First-principles data

r2SCAN meta-GGA gives HfZrAl<sub>4</sub> [F-43m, cubic] a unit cell volume of 415.1 Å³, a number of formula units Z of 4 and a volume per atom of 17.30 Å³. MACE-MPA-0 (machine-learned potential) predicts that HfTa<sub>3</sub>N<sub>4</sub> [P4/mmm, tetragonal] has a unit cell volume (8 atoms) of 89.68 Å³.